Formula; Space group; Case; Functional; Remark; Result
KErO2; R-3m; N on O's site; r2SCAN with HSE06 band edges; -; "unpaired electrons (charge +2) 1; unpaired electrons (charge +1) 2; unpaired electrons (charge 0) 1; unpaired electrons (charge -1) 0.00"
β-thorium tetrachloride; -; lanthanum on the thorium site; r2SCAN+rVV10 with HSE06 band edges; further charges may be stable; "unpaired electrons (charge 0) 1; unpaired electrons (charge -1) 0.00"
Mg3Te2Se; Cc; interstitial Se; r2SCAN+rVV10 with HSE06 band edges; -; "unpaired electrons (charge +2) 0.00; unpaired electrons (charge +1) 1; unpaired electrons (charge 0) 0.00; unpaired electrons (charge -2) 0.00"
pyrochlore yttrium pyrogermanate; Fd-3m; interstitial yttrium; r2SCAN with HSE06 band edges; further charges may be stable; "unpaired electrons (charge +3) 0.00; unpaired electrons (charge +2) 1; unpaired electrons (charge +1) 0.00"
Mg₅Se₄S; Immm; iron on the magnesium site, Wyckoff position 4i (0, 0, 0.2); r2SCAN with HSE06 band edges; -; "unpaired electrons (charge +1) 5; unpaired electrons (charge 0) 4; unpaired electrons (charge -1) 3"
LiTa3O8; C2/c; Li on Ta's site, site 8f at 0.24 0.09 0.75; r2SCAN with HSE06 band edges; -; unpaired electrons (charge -4) 0.00
β-potassium borohydride; -; interstitial boron; r2SCAN with HSE06 band edges; further charges may be stable; "unpaired electrons (charge +3) 0.00; unpaired electrons (charge +1) 0.00; unpaired electrons (charge 0) 1; unpaired electrons (charge -1) 0.00"
Mg5ZnO6; C2/m; Mg vacancy, site 4g at 0 0.33 0; r2SCAN with HSE06 band edges; further charges may be stable; "unpaired electrons (charge -1) 1; unpaired electrons (charge -2) 0.00"
LiC₂O₂; C2/m; nitrogen on the oxygen site, 4h site at (0, 0.26, 0.5); r2SCAN with HSE06 band edges; -; "unpaired electrons (charge 0) 1; unpaired electrons (charge -1) 0.00"
X1-yttrium orthosilicate; -; interstitial silicon; r2SCAN with HSE06 band edges; further charges may be stable; "unpaired electrons (charge +4) 0.00; unpaired electrons (charge +2) 0.00; unpaired electrons (charge -2) 0.00; unpaired electrons (charge -3) 1; unpaired electrons (charge -4) 0.00"
monoclinic gallium(III) sulfide; Cc; sulfur antisite on the gallium site, 4a site at (0, 0.07, 0); r2SCAN with HSE06 band edges; further charges may be stable; "unpaired electrons (charge +2) 1; unpaired electrons (charge +1) 0.00; unpaired electrons (charge 0) 1; unpaired electrons (charge -1) 0.00; unpaired electrons (charge -3) 0.00"
lutetium pyrogermanate; P-1; cobalt on the lutetium site, Wyckoff position 2i (0.23, 0.45, 0.24); r2SCAN with HSE06 band edges; further charges may be stable; "unpaired electrons (charge +1) 3; unpaired electrons (charge 0) 4; unpaired electrons (charge -1) 3; unpaired electrons (charge -2) 2"